{"compound": "Ga2Pd", "space_group": "Fm-3m", "system": "spin-orbit: if heavy", "method": "isotropic Eliashberg theory in r²SCAN", "Tc (isotropic Migdal–Eliashberg) [K]": 3.4}